| crystal | space group | method | result |
|---|---|---|---|
| monoclinic Al<sub>2</sub>CaO<sub>4</sub> | P2<sub>1</sub>/m | DFT-LDA | unit cell volume (Z = 2) 140.2 Å³; volume per atom 10.01 Å³ |
| orthorhombic La<sub>3</sub>Mn<sub>2</sub>N<sub>5</sub> | Immm | r2SCAN meta-GGA | unit cell volume (Z = 2) 292.0 Å³ |
| monoclinic C<sub>6</sub>H<sub>8</sub>N<sub>2</sub>O<sub>2</sub> | P2<sub>1</sub>/c | r2SCAN+D3(BJ) | unit cell volume 303.7 Å³; number of formula units Z 2; volume per atom 8.436 Å³ |
| triclinic C<sub>13</sub>H<sub>14</sub>AgBF<sub>4</sub>N<sub>2</sub>S<sub>2</sub> | P-1 | r2SCAN+rVV10 | unit cell volume 745.2 Å³; number of formula units Z 2 |
| orthorhombic CaCs<sub>2</sub>Te<sub>2</sub> | Ibam | OFR2 | unit cell volume (Z = 4) 964.2 Å³ |
| monoclinic Al<sub>2</sub>S<sub>2</sub>Se | Cc | r2SCAN+rVV10 | unit cell volume (Z = 4) 448.2 Å³ |
| YBiO2Br2 | P4mm | r2SCAN meta-GGA | unit cell volume 128.3 Å³; number of formula units Z 1 |
| tetragonal In<sub>8</sub>RhY<sub>2</sub> | P4/mmm | r2SCAN meta-GGA | unit cell volume 257.7 Å³; number of formula units Z 1 |
| rhombohedral AgScSe<sub>2</sub> | R-3m | SCAN+rVV10 | unit cell volume (hexagonal axes, Z = 3) 311.0 Å³ |
| tetragonal As<sub>2</sub>Mn<sub>5</sub>Pt | P-4m2 | r2SCAN+rVV10 | unit cell volume 244.2 Å³; number of formula units Z 2 |
| lorándite AsS<sub>2</sub>Tl | - | r2SCAN-L | unit cell volume 873.9 Å³; number of formula units Z 8; volume per atom 27.31 Å³ |
| ScNb2Al4 | I4/mmm | GGA-PBEsol | unit cell volume (14 atoms) 245.5 Å³; volume per atom 17.53 Å³ |
| bcc Cs | - | r2SCAN meta-GGA | unit cell volume (2 atoms) 245.4 Å³ |
| orthorhombic O<sub>8</sub>Si<sub>3</sub>W | Cmmm | r2SCAN meta-GGA | unit cell volume 208.4 Å³; number of atoms in the cell 24; volume per atom 8.685 Å³ |
| orthorhombic HgNa<sub>4</sub>O<sub>5</sub>V | Cmcm | PBE+U | unit cell volume 634.9 Å³; number of formula units Z 4; volume per atom 14.43 Å³ |
| Cr4BC | P4/mbm | HSE12s | unit cell volume 209.3 Å³; number of formula units Z 4 |
| tetragonal Ba<sub>2</sub>BrSb | P4/mmm | MACE-MPA-0 (machine-learned potential) | unit cell volume 170.4 Å³; number of atoms in the cell 4 |
| monoclinic NH<sub>4</sub>CmP<sub>4</sub>O<sub>12</sub> | C2/c | r2SCAN meta-GGA | unit cell volume (88 atoms) 988.2 Å³ |
| cubic HfIr<sub>2</sub>Mg | Fm-3m | SOGGA11 | unit cell volume 260.6 Å³; number of atoms in the cell 16 |
| monoclinic ClI | P2<sub>1</sub>/c | optB86b-vdW | unit cell volume 532.0 Å³; number of atoms in the cell 16; volume per atom 33.25 Å³ |
| monoclinic C<sub>4</sub>Mo<sub>2</sub>NbTi | C2/m | r2SCAN meta-GGA | unit cell volume 168.0 Å³; number of formula units Z 2; volume per atom 10.50 Å³ |
| monoclinic BiInO<sub>3</sub> | Cm | r2SCAN-L | unit cell volume (Z = 2) 162.8 Å³ |
| orthorhombic InO<sub>4</sub>RhZn | Imma | GGA-PBEsol | unit cell volume (Z = 4) 329.4 Å³ |
| MgAg4Zn2Ga | P4/mmm | r2SCAN meta-GGA | unit cell volume 130.4 Å³; number of formula units Z 1 |